DFT results

crystal & symmetry & system & functional & lowest zone-center optical phonon frequency (negative if imaginary) [cm⁻¹] & average high-frequency dielectric constant & static refractive index n(0) averaged over directions \\
\hline
Ba2CdB2O6 & C2/m & +1% uniaxial strain along [010] & DFT-r2SCAN & 83.35 & 3.367 & 1.835 \\